First-principles data

We ran r2SCAN+rVV10 with HSE06 band edges on InGaP₂(112) [zincblende (110)] covered by AlP(110) (remark: not checked against measurements) and found that its Ev(AlP) - Ev(InGaP₂) is -0.84 eV and its Ec(AlP) - Ec(InGaP₂) is -0.36 eV. We ran r2SCAN+rVV10 with HSE06 band edges on I-42d CuBS2(103) on P-421m BaSe3(101) and found that its Ev(CuBS₂) - Ev(BaSe₃) is -0.310 eV and its Ec(CuBS₂) - Ec(BaSe₃) is 0.569 eV. We ran r2SCAN+rVV10 with HSE06 band edges on AlAs(100) covered by tetragonal GeO₂(100), fit 2 and found that its Ev(GeO₂) - Ev(AlAs) is -3.01 eV and its Ec(GeO₂) - Ec(AlAs) is -1.24 eV. We ran r2SCAN+rVV10 with HSE06 band edges on GdInO₃(101̄0) covered by AgScO₂(011̄2) (remark: 4f levels left out) and found that its Ev(AgScO₂) - Ev(GdInO₃) is 1.10 eV and its Ec(AgScO₂) - Ec(GdInO₃) is 1.09 eV. When ZnIn₂Se₄(100) covered by LiI(100) is calculated with r2SCAN+rVV10 with HSE06 band edges, the Ev(LiI) - Ev(ZnIn₂Se₄) is 0.936 eV and the Ec(LiI) - Ec(ZnIn₂Se₄) is 4.08 eV. When Ag₂ZnSnS₄(001) covered by BeTe(110) is calculated with r2SCAN+rVV10 with HSE06 band edges, the Ev(BeTe) - Ev(Ag₂ZnSnS₄) is -0.56 eV and the Ec(BeTe) - Ec(Ag₂ZnSnS₄) is 0.50 eV. When ZnPtF₆(112̄0) covered by tetragonal GeO₂(100) is calculated with r2SCAN+rVV10 with HSE06 band edges, the Ev(GeO₂) - Ev(ZnPtF₆) is 0.50 eV and the Ec(GeO₂) - Ec(ZnPtF₆) is -0.02 eV. We ran r2SCAN+rVV10 with HSE06 band edges on InGaP₂(112) [zincblende (110)] covered by WSe₂(0001) and found that its Ev(WSe₂) - Ev(InGaP₂) is 0.438 eV and its Ec(WSe₂) - Ec(InGaP₂) is 0.0725 eV. When BaSnO₃(100) covered by ThCl₄(001), fit 2 is calculated with r2SCAN+rVV10 with HSE06 band edges, the Ev(ThCl₄) - Ev(BaSnO₃) is -0.422 eV and the Ec(ThCl₄) - Ec(BaSnO₃) is 2.07 eV. When Si(100) covered by RbH(100) is calculated with r2SCAN+rVV10 with HSE06 band edges, the Ev(RbH) - Ev(Si) is -0.567 eV and the Ec(RbH) - Ec(Si) is 2.22 eV. We ran r2SCAN+rVV10 with HSE06 band edges on As₂Se₃(010) covered by Cs₂GeF₆(110) and found that its Ev(Cs₂GeF₆) - Ev(As₂Se₃) is -4.56 eV and its Ec(Cs₂GeF₆) - Ec(As₂Se₃) is 2.26 eV. We ran r2SCAN+rVV10 with HSE06 band edges on SiGe(110) covered by orthorhombic BaTiO₃(010) and found that its Ev(BaTiO₃) - Ev(SiGe) is -3.33 eV and its Ec(BaTiO₃) - Ec(SiGe) is -0.83 eV. When F-43m CuI(110) on F-43m InAs(110), fit 2 is calculated with r2SCAN+rVV10 with HSE06 band edges (remark: this method missed its lab check), the Ev(CuI) - Ev(InAs) is -0.09 eV and the Ec(CuI) - Ec(InAs) is 2.17 eV.